First-principles data

According to DFT-r2SCAN, Ta5W11 (No. 6) has a product of λ and the phonons' mean square energy of 71.5 meV² and a logarithmic mean energy of the phonons that couple in r2SCAN of 18.1 meV.